Calculated properties

ordered AgAlTe1.5S0.5 (C2, no. 5) by r2SCAN+rVV10 => Ag-projected mean phonon frequency 75 cm^-1, Al-projected mean phonon frequency 291 cm^-1, Te-projected mean phonon frequency 111 cm^-1, S-projected mean phonon frequency 249 cm^-1
LiAgSc2Te4 (I-4, no. 82) by DFT-r2SCAN => formation energy -1.0 eV per atom
Ba(YxLa1−x)2PdO5 (x = 0.75) (P4/mbm, no. 127), disordered solid solution by DFT-HSE06 => gaps to the conduction edge at other points (R) 4.01 eV, separation between the VBM and the conduction-band edge close to wave vector (0.18, 0.18, 0.42) 4.07 eV, energy of the lowest conduction band at A above the valence band top 4.11 eV, gap from the valence-band maximum to the Γ-point conduction-band edge 4.28 eV, separation between the VBM and the conduction-band M valley 4.35 eV
ordered CuW0.75Mo0.25O4 (P1, no. 1) by DFT-HSE06 => magnitude of the largest Cu magnetic moment within atomic spheres 0.77 μB
ordered MnGa0.25Al0.75 (Pmmm, no. 47), FM by DFT (LDA) (remark: doubtful: it includes the strain energy of another functional's geometry) => formation energy -0.1 eV per atom
Ca2PdAg (P4/mmm, no. 123) by DFT-r2SCAN => mean atomic volume 23 Å³ per atom
Ra2SrBr6 (P-62m, no. 189), at the lattice parameters of Ba2SrBr6 by DFT-r2SCAN => static dielectric constant 9
tungstenite (WS2) (P6_3/mmc, no. 194), nickel at the tungsten position (Ni_W), Δμ at the growth limit of lowest defect ΔH_f by r2SCAN+rVV10 with HSE06 band edges => E_form (E_F at midgap) 2.99 eV
K2Tl2CrCl6 (C2/m) by r2SCAN+U+rVV10 => V_zz at the K nucleus 1.04 ×10²¹ V/m², EFG asymmetry (K) 0.81, absolute value of the nuclear quadrupole coupling constant of potassium 1.51 MHz, highest pure quadrupole resonance frequency of potassium 0.836 MHz, V_zz at the Tl nucleus 5.73 ×10²¹ V/m², EFG asymmetry (Tl) 0.64
Cu2Si (P4/nmm, no. 129) by DFT (LDA) => mean density of states in a window of roughly ±0.2 eV centred on E_F 0.323 states/eV per atom
CuGaI3Br (P1) by DFT-HSE06 => calculated smallest direct gap 3.04 eV, calculated energy gap including spin-orbit interaction 2.77 eV, calculated minimum vertical band gap in the presence of SOC 2.81 eV
YScRu (I4mm) by DFT-r2SCAN => yttrium 4d density of states at the Fermi energy per eV per yttrium atom 0.42, scandium 3d density of states at the Fermi energy per eV per scandium atom 0.26, ruthenium 4d density of states at the Fermi energy per eV per ruthenium atom 0.18
InSbS4 (P2/m, no. 10) by r2SCAN+rVV10 => elastic tensor component C46 -1.0 GPa
InSnF3 (Cmcm, no. 63), 119Sn Mössbauer spectrum by r2SCAN+rVV10 => δ(Sn) relative to CaSnO3 or SnO2 2.93 mm/s, ΔE_Q(Sn) 2.07 mm/s, V_zz at the Sn nucleus -25.0 ×10²¹ V/m², EFG asymmetry (Sn) 0.06
ScReO5 (Pnma, no. 62) by DFT-r2SCAN => mean atomic volume 20 Å³ per atom
Y3AlO (Pm-3m, no. 221) by DFT-PBEsol => direction-averaged Drude plasma frequency 4.059 eV, ρ × λ (directional average) 14.54 10⁻¹⁶ Ω m², ν_VRH 0.245, v_L (polycrystal) 5.748 km s⁻¹, shear sound speed (polycrystalline) 3.339 km s⁻¹, Debye temperature Θ_D from the average sound velocity 403.5 K